Simulation summary

crystal & symmetry & system & theory & remark & result \\
\hline
V$_2$Cs$_5$S$_6$ & C2/c, No. 15 & - & r²SCAN+rVV10 & - & E$_{hull}$ 1 meV per atom; E$_{coh}$ per atom 3.87 eV/atom; crystallographic density D$_x$ 3.39 g/cc \\
ScIr3B3 & P63/m & - & DFT (r2SCAN) & - & Sc 3d partial density of states at the Fermi level per eV per Sc atom 0.34; Ir 5d partial density of states at the Fermi level per eV per Ir atom 0.41; B 2p partial density of states at the Fermi level per eV per B atom 0.21 \\
Y2Ni2Cu & C2/c & - & DFT (r2SCAN) & - & interband contribution to ε$_2$ at 3 eV 13; interband contribution to ε$_2$ at 5 eV 5.6 \\
Mg$_8$CaSr$_3$ & R3m, No. 160 & - & DFT (r2SCAN) & - & reflectance trough wavelength 440 nm; reflectance at the dip minimum 49 % \\
double perovskite MoMgBa$_2$O$_6$ & - & missing Ba atom ($\mathrm{v_{Ba}}$) & hybrid DFT (HSE06) & further charges may be stable & (2−/2+) transition level above the valence band 1.09 eV; (2−/2+) transition level below the conduction band 2.36 eV \\
PuSrLiSe$_3$ & P2$_1$/m, No. 11 & - & r²SCAN+rVV10 & - & electron effective mass along the b axis 5.2 m0; electron effective mass along the a axis 25 m0 \\
Au$_9$Zr & C2/m, No. 12 & - & DFT (r2SCAN) & - & DOS at E$_F$ 0.35 per eV per atom \\
NiMn$_2$Fe$_3$P$_6$O$_{24}$ & P1, No. 1 & - & r²SCAN+U & - & E$_{hull}$ 80 meV per atom; crystallographic density D$_x$ 3.52 g/cc \\